Computed values

## lutetium arsenate (space group I4$_1$/a, tetragonal)
r²SCAN results
cell volume V (24 atoms): 268.8 Å³

## Ag$_3$BiS$_2$Te$_2$ (space group C2, monoclinic)
GGA-PBEsol results
cell volume V (Z = 2): 448.0 Å³

## LaAgMgAl$_4$ (space group P4/mmm, tetragonal)
r2SCAN+rVV10 results
unit cell volume: 147.3 Å³
number of formula units Z: 1
volume per atom: 21.05 Å³

## Ni$_4$Cu$_5$ (space group I4/mmm, tetragonal)
GGA-PBEsol results
cell volume (Z = 2): 195.0 Å³
volume per atom: 10.84 Å³

## Y4BSeS2 (space group P2/m)
PET-MAD-S 1.6 (machine-learned potential) results
unit cell volume (Z = 1): 175.1 Å³

## Sc$_{10}$SbAs$_7$Se$_2$ (space group Pm, monoclinic)
GGA-PBEsol results
volume of the unit cell (Z = 1): 404.7 Å³

## ThGeSb (space group P4/nmm)
r²SCAN results
unit-cell volume: 163.8 Å³
number of formula units Z: 2

## LuMnCo (space group Imma)
SevenNet-0 (machine-learned potential) results
remark: not the ground state
unit cell volume: 181.2 Å³
number of atoms in the cell: 12

## Ca$_2$Pd$_3$Zn (space group R$\bar{3}$m, rhombohedral)
r²SCAN results
volume of the conventional unit cell (hexagonal axes): 335.7 Å³
number of formula units Z: 3

## PbHgS2 (space group P4/mmm)
PET-OMat-S (machine-learned potential) results
volume of the conventional unit cell: 205.0 Å³
number of atoms in the cell: 8
volume per atom: 25.62 Å³

## AgNbO3 (space group C2/m)
SevenNet-l3i5 (machine-learned potential) results
unit cell volume (Z = 8): 616.8 Å³

## NbW$_2$ (space group Fd$\bar{3}$m, cubic)
mBEEF results
unit-cell volume (24 atoms): 406.1 Å³

## CaMgPt$_2$Al$_2$ (space group P$\bar{3}$m1, trigonal)
r²SCAN results
volume of the unit cell (Z = 1): 113.7 Å³

## PbAlSiH (space group P3m1, trigonal)
vdW-DF-cx results
conventional cell volume (Z = 1): 74.51 Å³

## Pt$_3$Ti(SO$_4$)$_4$ (space group P1, triclinic)
r²SCAN results
cell volume: 309.6 Å³
number of formula units Z: 1

## ordered Hf$_{0.5}$Ti$_{0.5}$Ag$_5$ (space group I4/mmm, tetragonal)
SevenNet-0 (machine-learned potential) results
conventional cell volume (24 atoms): 438.0 Å³
volume per atom: 18.25 Å³

## Ba$_3$ScTe$_2$S$_3$ (space group P6$_3$/mcm, hexagonal)
r2SCAN+rVV10 results
unit cell volume: 539.8 Å³
number of formula units Z: 2

## Pb$_7$Si$_2$C$_3$ (space group Cm, monoclinic)
r²SCAN results
cell volume (24 atoms): 625.0 Å³

## CrCu$_3$ (space group Pmmn, orthorhombic)
GGA-PBEsol results
cell volume V (8 atoms): 96.94 Å³

## Tb$_2$Ni$_2$Sn (space group P4/mbm, tetragonal)
GGA-PBE results
volume of the unit cell: 200.5 Å³
number of formula units Z: 2

## Hf3NbC4 (space group R-3m)
MACE-MPA-0 (machine-learned potential) results
unit cell volume (hexagonal axes, 24 atoms): 294.0 Å³

## Ta8V (space group I4/mmm)
MACE-MPA-0 (machine-learned potential) results
unit cell volume (18 atoms): 319.2 Å³

## Bi$_2$MoO$_6$ (space group Aea2, orthorhombic)
GGA-PBEsol results
volume of the unit cell (36 atoms): 496.6 Å³
volume per atom: 13.79 Å³

## Pb$_6$SSe$_3$Te$_2$ (space group P3m1, trigonal)
r²SCAN results
cell volume V: 368.2 Å³
number of atoms in the cell: 12

## SrPtSn (space group P213)
r²SCAN results
cell volume (Z = 4): 341.8 Å³

## Cd4Hg2SeSTe4 (space group C222)
r²SCAN results
unit cell volume: 779.1 Å³
number of formula units Z: 2
volume per atom: 32.46 Å³

## Sr$_5$Bi$_3$ (space group P6$_3$/mcm, hexagonal)
GGA-PBEsol results
volume of the unit cell: 596.4 Å³
number of atoms in the cell: 16
volume per atom: 37.27 Å³

## Ta2Si (space group I4/mcm)
GGA-PBE results
conventional cell volume (Z = 4): 195.3 Å³

## SnSi$_3$C$_4$ (space group Amm2, orthorhombic)
revPBE results
volume of the unit cell: 192.4 Å³
number of formula units Z: 2
volume per atom: 12.02 Å³

## Hf2Zr3S10 (space group R-3m)
GGA-PBE results
unit-cell volume (hexagonal axes): 913.5 Å³
number of formula units Z: 3

## B$_6$P$_5$Sb (space group Cm, monoclinic)
GFN1-xTB (tight binding) results
unit cell volume (24 atoms): 304.5 Å³

## NbTiN$_2$ (space group Pmc2$_1$, orthorhombic)
SevenNet-0 (machine-learned potential) results
volume of the conventional unit cell (8 atoms): 84.08 Å³